DFT results

Task: estimate the r2SCAN result for monoclinic TlSeO₂F in P2₁/m (constrained to the KSeO₂F lattice).
Answer: theoretical Eg (direct) 2.843 eV

Q: What does r2SCAN give for orthorhombic SrAcAl₃O₇ in Cmm2 (absolute temperature 300 K)?
A: The wavenumber below which vibrational modes carry 50% of the heat current is 51 1/cm and the wavenumber below which vibrational modes carry 90% of the heat current is 297 1/cm.